Calculated properties

Calculations on P-1 HfZrO4(101) [baddeleyite (-101)] on P3121 Se(10-10) with r2SCAN+rVV10 yield a W_sep of 0.50 J/m^2, a shortest distance across the interface of 2.17 Å and an interfacial dipole energy of 0.16 eV.
Calculations on orthorhombic BeSiN2 (010) on trigonal CaMg2N2 (10-11) with r2SCAN+rVV10 yield a W_sep of 1.74 J/m^2, a shortest distance across the interface of 1.77 Å and an interfacial dipole energy of 2.60 eV.
Calculations on monoclinic Ta2Te3 (20-1) on cubic PbTe (100) with r2SCAN+rVV10 (remark: this method failed a lab check: work of separation) yield a W_sep of 0.35 J/m^2.
With r2SCAN+rVV10, we obtain for rhombohedral YOF (0001) on orthorhombic Na2PtO2 (010) a W_sep of 0.63 J/m^2, a shortest distance across the interface of 2.26 Å and an interfacial dipole energy of 0.33 eV.
Calculations on orthorhombic CuTe (001) on tetragonal GeO2 (100) with r2SCAN+rVV10 (remark: this method failed a lab check: work of separation) yield a W_sep of 0.276 J/m^2.
Calculations on hexagonal Yb3Si5 (10-10) on trigonal Ge2As2Te5 (0001) with r2SCAN+rVV10 (remark: this method failed a lab check: work of separation) yield a W_sep of 0.898 J/m^2.
With r2SCAN+rVV10, we obtain for aragonite-type LaBO3 (101) on monoclinic ScNbO4 (010) a W_sep of 1.18 J/m^2, a shortest distance across the interface of 2.10 Å and an interfacial dipole energy of -0.79 eV.
Calculations on B2 PrMg (110) on rock-salt NaI (110) with r2SCAN+rVV10 (remark: this method failed a lab check: work of separation) yield a W_sep of 0.53 J/m^2.